First-principles data

Na2TiV2Se6 in #2 by r²SCAN → other spins edge below the valence band top 0.16 eV, other spins edge above the conduction band bottom 0.47 eV
WSb3(PO4)6 in #146 by r2SCAN+U → other spins edge below the valence band top 0.77 eV, other spins edge above the conduction band bottom 0.53 eV